Simulation summary

| crystal | space group | theory | result |
|---|---|---|---|
| O3-NiO2 | - | r²SCAN+U with the gap of HSE06, with independent particles | film extinction coefficient at 365 nm 1.08; optical constant n of the film at a wavelength of 365 nm 4.38 |
| C6H24F2N12O10P2 | P1 | r²SCAN+rVV10 | minimum H–O interatomic distance 0.98 Å; minimum H–N interatomic distance 1.01 Å; minimum C–O interatomic distance 1.24 Å; minimum C–N interatomic distance 1.32 Å; minimum P–O interatomic distance 1.49 Å; minimum P–F interatomic distance 1.58 Å |